Calculations on a Ti interstitial (Tiᵢ) in non-crystalline Hf–O (33.3 at.% Hf and 66.7 at.% O) (mean over sites) with HSE (remark: this method missed its lab check; a learned potential made the glass) yield a vertical level above valence band (charge +4 to +3) of 4.07 eV, a vertical level below conduction band (charge +4 to +3) of 1.59 eV, a vertical level above valence band (charge +3 to +4) of 1.51 eV, a vertical level below conduction band (charge +3 to +4) of 4.15 eV, a vertical level above valence band (charge +3 to +2) of 4.89 eV and a vertical level below conduction band (charge +3 to +2) of 0.81 eV.

Calculations on the junction between KTaₓNb₁₋ₓO₃ (x = 0.75) and Ba₀.₅Sr₀.₅Zr₀.₂₅Ti₀.₇₅O₃, coherently strained to (001)-oriented Ba₀.₅Sr₀.₅Zr₀.₂₅Ti₀.₇₅O₃ with a dielectric-dependent hybrid + spin-orbit coupling yield a hole barrier from the first layer into the second of -0.214 eV, a computed first layer's gap of 3.424 eV and a computed second layer's gap of 3.492 eV.

Calculations on Ga₃CoCa [C2/m, #12] with r²SCAN yield a plasma frequency of 3.14 eV, a rms Fermi velocity of 4.85 ×10⁵ m/s, a resistivity times mean free path of 27.0 ×10⁻¹⁶ Ω m², a lowest plasma frequency of 2.65 eV, a highest plasma frequency of 3.40 eV and a resistivity times mean free path along best axis of 22.9 ×10⁻¹⁶ Ω m².

Calculations on Zn₃Pt₂Sr₄ [C2/m, #12] with r²SCAN yield a bulk modulus of 34 GPa.